Computed values

When rhombohedral Sc3GaN4 (R-3m, no. 166) is calculated with DFT (r2SCAN), the bulk modulus is 218 GPa.
We ran DFT (r2SCAN) on tetragonal K2BaSiO4 (I4/mcm, no. 140) and found that its calculated band gap is 2.4 eV.
When K2HgSnSe4 (I-42m) is calculated with DFT (PBE), the magnetic moment per atom is 0.0 μB per atom.
We ran DFT (PBE) on monoclinic In4Ga2P5As (Pm, no. 6) and found that its minimum distance from In to its nearest neighbors is 2.553 Å and its distance from indium to the furthest atom in its first coordination sphere is 2.671 Å.